Simulation summary

formula	space group	theory	remark	result
triclinic bismuth tantalate	-	hybrid DFT (HSE06)	-	unit cell volume (24 atoms) 328.1 Å³; volume per atom 13.67 Å³
YbFe2O4	R-3m	r2SCAN+U	-	volume of the conventional unit cell (hexagonal axes) 261.2 Å³; number of atoms in the cell 21
NbAs	I41md	DFT-PBEsol	-	unit cell volume 137.3 Å³; number of formula units Z 4; volume per atom 17.16 Å³
Ni2CuSi	I4/mmm	DFT-PBEsol	-	conventional cell volume 85.44 Å³; number of atoms in the cell 8; volume per atom 10.68 Å³
AlIn2N2P	P3m1	TPSS	-	unit cell volume 101.0 Å³; number of atoms in the cell 6
Zr2SnMoTe8	P2/m	rVV10	not the ground state	volume of the conventional unit cell (Z = 1) 376.4 Å³
cubic perovskite cesium cadmium fluoride	-	PET-OMat-S (machine-learned potential)	-	volume of the unit cell (Z = 1) 94.90 Å³
InGeP	Cm	DFT (r2SCAN)	-	unit-cell volume 252.6 Å³; number of formula units Z 4